Formula	Functional	Calculated band gap of MoTeS [eV]	Calculated band gap of PtSe2 [eV]
monolayer PtSe2 stacked on monolayer MoTeS	HSE06 with r²SCAN's spin-orbit shift	1.490	1.741